Compound  Space group  Functional  Result
BaTeF6  C2/m  r2SCAN meta-GGA  Vzz(Ba) -0.066 ×10²¹ V/m²; ηQ(Ba) 1; magnitude of e²qQ/h at the Ba site 0.378 MHz; Ba NQR frequency ν_NQR (highest line) 0.218 MHz; Vzz(Te) 0.031 ×10²¹ V/m²; ηQ(Te) 0.54
HfIn5Pt4  C2/m  DFT (PBEsol)  ρ_calc 12.78 g/cm^3; avg. NN distance rNN 2.723 Å; a 13.57 Å; b 4.547 Å; cell parameter along the c axis 7.937 Å; interaxial angle β in the conventional cell 125.6 °